| Crystal | Space group | Method | Result |
|---|---|---|---|
| SrNi2(PO4)2 | P-1, no. 2 | r2SCAN+U | unit cell volume 300.3 Å³; number of formula units Z 2; volume per atom 11.55 Å³ |
| Nb-Pd compound NbPd4 | I4/m, no. 87 | r2SCAN+rVV10 | unit cell volume (10 atoms) 150.7 Å³; volume per atom 15.07 Å³ |
| Sn2Mg3As2O2 | I4/mmm, no. 139 | MACE-MPA-0 (machine-learned potential) | unit cell volume (Z = 2) 327.7 Å³ |
| CeMn2O6 (cerium manganese oxide) | P-31m, no. 162 | r2SCAN+U | unit cell volume 102.8 Å³; number of atoms in the cell 9 |
| Ga3P2As | P63mc, no. 186 | PET-MAD-S 1.6+D3(BJ) (machine-learned potential) | unit cell volume 249.0 Å³; number of formula units Z 2 |
| LiBa4AuC2O10 | I-42m, no. 121 | hybrid DFT (HSE06) | conventional cell volume (36 atoms) 525.3 Å³ |
| W-Ru compound WRu6 | Immm, no. 71 | PET-OMAD-S (machine-learned potential) | unit-cell volume 194.1 Å³; number of atoms in the cell 14 |
| Ta4N (tantalum nitride) | I4/mmm, no. 139 | DFT (r2SCAN) | unit-cell volume (10 atoms) 154.0 Å³ |